Computed values

Li$_{2}$GeN$_{2}$ (space group I4/mmm); optB86b-vdW; cell volume (10 atoms) 145.4 Å³; volume per atom 14.54 Å³
intermetallic MgTiRh (space group P4/nmm); r2SCAN; unit cell volume (Z = 2) 97.44 Å³
intermetallic Mg$_{6}$Zr$_{2}$NbPb$_{3}$ (space group C2/m); PBEsol; unit cell volume (Z = 2) 505.1 Å³
intermetallic UNi$_{4}$Sn (space group F$\bar{4}$3m); PBEsol; cell volume V (Z = 4) 335.0 Å³
BaSrTe$_{2}$ (barium strontium telluride) (space group R$\bar{3}$m); r2SCAN+rVV10; unit cell volume (hexagonal axes, 12 atoms) 480.2 Å³
CuVO$_{3}$ (copper vanadium oxide) (space group Cmcm); PET-OMat-S (machine-learned potential); unit cell volume (Z = 4) 287.0 Å³; volume per atom 14.35 Å³
Cs$_{2}$Hg$_{3}$I$_{8}$ (cesium mercury iodide) (space group Cm); r2SCAN-L; volume of the unit cell (Z = 2) 1244 Å³
Y$_{2}$CoC (yttrium cobalt carbide) (space group Cmcm); r2SCAN; unit cell volume 302.6 Å³; number of atoms in the cell 16; volume per atom 18.91 Å³
SrB2C2 (space group I4/mcm); PET-OMAD-S (machine-learned potential); volume of the unit cell (Z = 4) 231.8 Å³
Ag5Hg4P8Cl5 (space group C2/m); r2SCAN+rVV10; cell volume 959.6 Å³; number of formula units Z 2; volume per atom 21.81 Å³
RuPtNi$_{4}$Si$_{6}$ (ruthenium platinum nickel silicide) (space group Pmm2); r2SCAN; unit cell volume (12 atoms) 146.5 Å³
Mg$_{2}$Pb$_{3}$S$_{3}$Se$_{2}$ (space group R$\bar{3}$m); r2SCAN; volume of the unit cell (hexagonal axes) 723.6 Å³; number of formula units Z 3
CsCoS$_{2}$ (cesium cobalt sulfide) (space group Immm); PBEsol; cell volume V 412.3 Å³; number of atoms in the cell 16
CsKHgSe$_{2}$ (cesium potassium mercury selenide) (space group Pmc2$_{1}$); r2SCAN+rVV10; cell volume V (10 atoms) 352.8 Å³
Pb$_{7}$Ti$_{8}$SiO$_{24}$ (space group Cm); r2SCAN; unit-cell volume 1055 Å³; number of atoms in the cell 80
SrCaV4O8 (space group C2); r2SCAN+U; volume of the unit cell 306.0 Å³; number of formula units Z 2